* Cl6 Cs1 Na2 Tl1 (R3, no. 146): r2SCAN+rVV10 distance to the next valence band 0.00 eV
* CdZnTe2 (Cm), Te vacancy, site 2a at 0.44 0 0.79: r2SCAN+rVV10 with HSE06 band edges zero phonon line (electron capture at charge +2) 0.95 eV, classical barrier to nonradiative capture (electron capture at charge +2) 0.00 eV